Computed values

Formula  Symmetry  Theory  Calculated bandgap [eV]
RbSrLa(PO₄)₂  P6₄, No. 172  HSE06  6.28